Calculated properties

r2SCAN+rVV10 shifted to the HSE06 gap run on orthorhombic CsCuCdS2 [#67] finished: refractive index at long wavelengths = 2.16, electronic permittivity = 4.66, refractive index at 589 nm = 2.25, birefringence at long wavelengths = 0.049, birefringence at 589 nm = 0.058, Abbe number = 17
r2SCAN+rVV10 shifted to the HSE06 gap run on orthorhombic Sn3GeSe4 [#31] finished: refractive index at long wavelengths = 5.45, electronic permittivity = 29.7, refractive index at 589 nm = 5.28, birefringence at long wavelengths = 0.592, birefringence at 589 nm = 0.887, onset of direct absorption at 1 per μm = 0.50 eV
r2SCAN+rVV10 shifted to the HSE06 gap run on C9H6FeO8 [P-1] finished: refractive index at long wavelengths = 1.74, electronic permittivity = 3.03, refractive index at 589 nm = 1.78, birefringence at long wavelengths = 0.114, birefringence at 589 nm = 0.126, Abbe number = 26
r2SCAN+rVV10 shifted to the HSE06 gap run on orthorhombic C17H12Mn2O5 [#31] finished: refractive index at long wavelengths = 1.99, electronic permittivity = 3.98, refractive index at 589 nm = 2.10, birefringence at long wavelengths = 0.074, birefringence at 589 nm = 0.144, Abbe number = 11
r2SCAN shifted to the HSE06 gap run on ZrTi2Pt4Sb4 [I-42m] finished: refractive index at long wavelengths = 3.89, electronic permittivity = 15.1, refractive index at 589 nm = 5.34, birefringence at long wavelengths = 0.061, birefringence at 589 nm = 0.073, onset of direct absorption at 1 per μm = 2.02 eV
r2SCAN shifted to the HSE06 gap + SOC run on tetragonal CaPb4Te5 [#139] finished: refractive index at long wavelengths = 4.97, electronic permittivity = 24.7, refractive index at 589 nm = 4.61, birefringence at long wavelengths = 0.624, birefringence at 589 nm = 0.543, onset of direct absorption at 1 per μm = 0.50 eV
r2SCAN+U shifted to the HSE06 gap run on monoclinic V2P3O10 [#11] finished: refractive index at long wavelengths = 1.96, electronic permittivity = 3.85, birefringence at long wavelengths = 0.681, birefringence at 589 nm = 0.358, onset of direct absorption at 1 per μm = 1.65 eV, calculated onset above band gap = 0.02 eV
r2SCAN shifted to the HSE06 gap run on monoclinic Ca3MgPa2N6 [#12] finished: refractive index at long wavelengths = 2.48, electronic permittivity = 6.17, refractive index at 589 nm = 2.64, birefringence at long wavelengths = 0.148, birefringence at 589 nm = 0.164, onset of direct absorption at 1 per μm = 2.88 eV